Calculated properties

Crystal; Symmetry; Functional; Result
Pb2Nb2O7; Cmc21; HSE06 hybrid DFT; "volume of the unit cell 631.4 Å³; number of atoms in the cell 44"
TiTaSbO6; Pna21; r2SCAN meta-GGA; "volume of the unit cell 464.8 Å³; number of formula units Z 4; volume per atom 12.91 Å³"
TiF3Cl; Pm-3m; DFT-LDA; volume of the unit cell (Z = 1) 59.34 Å³
CuCd2ScTe4; R3m; r2SCAN meta-GGA; "volume of the unit cell (hexagonal axes) 729.8 Å³; number of formula units Z 3"
delta-TaN; -; r2SCAN meta-GGA; volume of the unit cell (8 atoms) 84.96 Å³
CaFe3Ti4O12; Im-3; r2SCAN+U; "volume of the unit cell 418.4 Å³; number of formula units Z 2"
Co4ZnAl3; Im-3m; r2SCAN meta-GGA; "volume of the unit cell 180.5 Å³; number of formula units Z 2; volume per atom 11.28 Å³"
BaPbCa2Te4; P4/mmm; HSE06 hybrid DFT; volume of the unit cell (Z = 1) 289.7 Å³
AuAg9InGe; Pm; MACE-MPA-0 (machine-learned potential); "volume of the unit cell 220.0 Å³; number of atoms in the cell 12; volume per atom 18.34 Å³"
Pb2PoSe; P4/mmm; r2SCAN+rVV10; volume of the unit cell (Z = 1) 131.4 Å³
HgZnTe2; P3m1; DFT-LDA; "volume of the unit cell 123.2 Å³; number of formula units Z 1"
Li2TaNbO6; R3; MACE-MPA-0+D3(BJ) (machine-learned potential); "volume of the unit cell (hexagonal axes) 319.6 Å³; number of formula units Z 3"